DFT results

BeO (11-20) [P6₃mc] grown on Si₂N₂O (010) [Cmc2₁] / r²SCAN+rVV10 with HSE06 band edges / VBO (BeO − Si₂N₂O): -1.87 eV / CBO (BeO − Si₂N₂O): 1.07 eV
KMgF₃ (100) [Pm-3m] grown on BaTiO₃ (100) [Amm2], fit 4 / r²SCAN+rVV10 with HSE06 band edges / VBO (KMgF₃ − BaTiO₃): -2.33 eV / CBO (KMgF₃ − BaTiO₃): 3.95 eV
CaF₂ (111) [Fm-3m] grown on BAs (110) [F-43m] / r²SCAN+rVV10 with HSE06 band edges / VBO (CaF₂ − BAs): -5.67 eV / CBO (CaF₂ − BAs): 2.07 eV
SrZn₂P₂ (0001) [P-3m1] grown on KHoS₂ (0001) [R-3m] / r²SCAN+rVV10 with HSE06 band edges (remark: 4f levels left out) / VBO (SrZn₂P₂ − KHoS₂): -1.01 eV / CBO (SrZn₂P₂ − KHoS₂): -2.74 eV
Sr₄P₂O (001) [I4/mmm] grown on MgO (100) [Fm-3m] / r²SCAN+rVV10 with HSE06 band edges / VBO (Sr₄P₂O − MgO): 2.77 eV / CBO (Sr₄P₂O − MgO): -2.02 eV
ZnO (11-20) [P6₃mc] grown on InPO₄ (011) [Cmcm] / r²SCAN+rVV10 with HSE06 band edges / VBO (ZnO − InPO₄): 1.65 eV / CBO (ZnO − InPO₄): -0.36 eV
Fdd2 Ba3P4(110) on F-43m InP(110) / r²SCAN+rVV10 with HSE06 band edges / VBO (Ba₃P₄ − InP): 0.714 eV / CBO (Ba₃P₄ − InP): 0.403 eV
Sr₃V₂O₈ (01-12) [R-3m] grown on AlGaN₂ (100) [Pmc2₁] [wurtzite (11-20)] / r²SCAN+rVV10 with HSE06 band edges / VBO (Sr₃V₂O₈ − AlGaN₂): -1.79 eV / CBO (Sr₃V₂O₈ − AlGaN₂): -0.941 eV
HfO₂ (100) [Pca2₁] grown on Ba₂OTe (001) [P4/nmm] / r²SCAN+rVV10 with HSE06 band edges / VBO (HfO₂ − Ba₂OTe): -2.85 eV / CBO (HfO₂ − Ba₂OTe): 0.78 eV
AlN (11-20) [P6₃mc] grown on Si (110) [Fd-3m] / r²SCAN+rVV10 with HSE06 band edges / VBO (AlN − Si): -2.83 eV / CBO (AlN − Si): 1.70 eV [experimental value: the interface of Si with AlN: valence band offset 2.8 eV (in size, film, XPS), conduction band offset 2.3 eV (AlN's edge is the higher, film, evaluated from XPS band alignment)]
PbS (110) [Fm-3m] grown on SrIn₂P₂ (10-10) [P6₃/mmc] / r²SCAN+rVV10 with HSE06 band edges / VBO (PbS − SrIn₂P₂): -0.927 eV / CBO (PbS − SrIn₂P₂): -1.49 eV
AlF₃ (10-14) [R-3c] grown on As₂S₃ (010) [P2₁/c] / r²SCAN+rVV10 with HSE06 band edges / VBO (AlF₃ − As₂S₃): -7.23 eV / CBO (AlF₃ − As₂S₃): 0.81 eV